Computed values

We ran MACE-MPA-0+D3(BJ) (machine-learned potential) on Na₃BiO₄ (space group No. 139) and found that its conventional cell volume (Z = 2) is 208.9 Å³. We ran PBEsol+D3(BJ) on Li4HgP2 (space group R-3m) and found that its conventional cell volume (hexagonal axes, Z = 3) is 371.0 Å³. We ran r2SCAN meta-GGA on Pt₂Cu₂Al (space group No. 166) and found that its conventional cell volume (hexagonal axes) is 206.9 Å³ and its number of formula units Z is 3. We ran GGA-PBE on Mg3Au2Ga4 (space group I4/mmm) and found that its conventional cell volume is 338.6 Å³, its number of atoms in the cell is 18 and its volume per atom is 18.81 Å³. We ran DFT-LDA on Y₃PSb₂ (space group No. 139) and found that its conventional cell volume (Z = 2) is 307.4 Å³ and its volume per atom is 25.61 Å³. When YGa₂AlN₄ (space group No. 10) is calculated with GGA-PBE, the conventional cell volume is 87.27 Å³ and the number of formula units Z is 1. We ran EAM (force field) on Pt2NiCu4 (space group C2/m) and found that its conventional cell volume is 171.5 Å³ and its number of formula units Z is 2. We ran GGA-PBEsol on Cu₂InBSe₄ (space group No. 42) (remark: doubtful: it relaxed to a cell whose proportions differ from the given one's by over 8%) and found that its conventional cell volume is 641.1 Å³ and its number of formula units Z is 4. We ran r2SCAN meta-GGA on LaAu₂Al₅ (space group No. 71) and found that its conventional cell volume (Z = 2) is 308.5 Å³. We ran PBE+U on Sr₃V₂ReO₉ (space group No. 5) and found that its conventional cell volume (30 atoms) is 376.5 Å³. When Zr₂CoH₅ (space group No. 108) is calculated with GGA-PBE, the conventional cell volume is 270.4 Å³ and the number of atoms in the cell is 32. When CuHgPO₄ (space group No. 12) is calculated with r2SCAN meta-GGA, the conventional cell volume (28 atoms) is 385.8 Å³. We ran GGA-PBEsol on RbBrF₆ (space group No. 166) and found that its conventional cell volume (hexagonal axes) is 403.0 Å³ and its number of formula units Z is 3. When Cs3KAg4O4 (space group P1) is calculated with SevenNet-l3i5 (machine-learned potential), the conventional cell volume is 359.0 Å³, the number of formula units Z is 1 and the volume per atom is 29.91 Å³. We ran SG4 on ZrV2N (space group P4/nmm) and found that its conventional cell volume (8 atoms) is 102.2 Å³. We ran r2SCAN meta-GGA on Y₂TcO₅ (space group No. 87) and found that its conventional cell volume is 414.4 Å³ and its number of atoms in the cell is 32.